Q: What does DD-RSH-CAM give for the Sb_Se defect (site 4 of 7) in Ga₅Al₃TeSe₇ in P3m1, no. 156 (Sb doping level: 3.57%)?
A: The calculated widest gap near the Fermi level is 1.026 eV, the calculated gap between filled and empty levels is 0.487 eV and the largest spin moment on one atom is 0.179 μB.